DFT results

Formula, Space group, Case, Method, Remark, Result
TbSF, "P4/nmm, #129", S-site Cl, r2SCAN with HSE06 band edges, "further charges may be stable; Its formation energy is below zero at every Fermi level, so either the crystal takes up this defect in bulk, or a competing phase that would limit it isn't listed; 4f levels left out", (+1/0) donor level above the valence band 2.15 eV; (+1/0) donor level below the conduction band 0.02 eV
BiS₂, "C2/m, #12", "S-site P, site 4i at 0.42 0 0.47", r2SCAN+rVV10 with HSE06 band edges, further charges may be stable, (+3/+1) transition level above the valence band 0.52 eV; (+3/+1) transition level below the conduction band 1.17 eV; (+1/−1) transition level above the valence band 0.55 eV; (+1/−1) transition level below the conduction band 1.14 eV
Ba₃(BO₃)As, "P6₃/mmc, #194", O-site F, HSE06, -, (+1/−1) transition level above the valence band 2.04 eV; (+1/−1) transition level below the conduction band 0.26 eV
wolframite-type ScTaO₄, -, "O-site N, site 4g at 0.28 0.39 0.06", r2SCAN with HSE06 band edges, -, (0/−1) acceptor level above the valence band 2.15 eV; (0/−1) acceptor level below the conduction band 3.65 eV
GeSiSe₃, "C2/m, #12", antisite Ge on the Si sublattice, r2SCAN+rVV10 with HSE06 band edges, -, (0/−2) transition level above the valence band 1.11 eV; (0/−2) transition level below the conduction band 0.43 eV
MgBeSi2P4, I-4, Mg vacancy, r2SCAN with HSE06 band edges, further charges may be stable, (−1/−2) double acceptor level above the valence band 1.28 eV; (−1/−2) double acceptor level below the conduction band 0.69 eV
SrCa₂BiN, "P4/mmm, #123", H interstitial defect, HSE06, -, (+1/0) donor level above the valence band 0.83 eV; (+1/0) donor level below the conduction band 0.00 eV
Ba3Nb2O2(PO4)4, P-1, interstitial O, DD-RSH-CAM, -, (+3/+2) triple donor level above the valence band 1.81 eV; (+3/+2) triple donor level below the conduction band 5.40 eV; (+2/+1) double donor level above the valence band 1.86 eV; (+2/+1) double donor level below the conduction band 5.35 eV; (+1/0) donor level above the valence band 2.83 eV; (+1/0) donor level below the conduction band 4.38 eV
4H-SiC, -, pair made of Si-site vanadium and a Si vacancy, r2SCAN, V_Si–v_Si can rearrange into a lower defect, (−1/−2) double acceptor level above the valence band 1.95 eV; (−2/−3) triple acceptor level above the valence band 2.37 eV
CaYCuTeSe₂, "Cmcm, #63", Te-site F, r2SCAN+rVV10 with HSE06 band edges, further charges may be stable, (+1/−1) transition level above the valence band 0.91 eV; (+1/−1) transition level below the conduction band 0.55 eV
Ra₂In₂O₅, "Ima2, #46", interstitial In, DD-RSH-CAM, -, (+3/+1) transition level above the valence band 2.39 eV; (+3/+1) transition level below the conduction band 0.45 eV
B20 RuGe, P213, Al on Ge's site, HSE06, -, (0/−1) acceptor level above the valence band 0.00 eV; (0/−1) acceptor level below the conduction band 0.61 eV